{"compound": "Pd7Rb2As4", "space_group": "#166", "method": "PBEsol", "unit cell volume (hexagonal axes) [Å³]": 807.3, "number of formula units Z": 3}